DFT results

1. Tl2In3P3S3 in Pm: r²SCAN volume of the conventional unit cell 302.0 Å³, number of formula units Z 1, volume per atom 27.45 Å³
2. H₄MnO₂Cl₂ in C2/m, #12: r2SCAN+D3(BJ) (remark: not the ground state) volume of the conventional unit cell (18 atoms) 224.1 Å³, volume per atom 12.45 Å³
3. Zr3TiO8 in I-42m: r²SCAN volume of the conventional unit cell 265.9 Å³, number of formula units Z 2
4. NaSb2NbO6 in P4mm: GGA-PBE volume of the conventional unit cell (Z = 1) 149.7 Å³
5. PbSi₉ in I4̄, #82: GGA-PBE volume of the conventional unit cell 440.0 Å³, number of formula units Z 2
6. C₆H₅FN₂O₂ in P2₁/c, #14: rVV10 volume of the conventional unit cell 601.4 Å³, number of atoms in the cell 64
7. MoHf₄S₈Te₂ in P3m1, #156: r2SCAN+rVV10 volume of the conventional unit cell (15 atoms) 344.6 Å³
8. α-Zr₂N₂S: r²SCAN volume of the conventional unit cell 72.98 Å³, number of atoms in the cell 5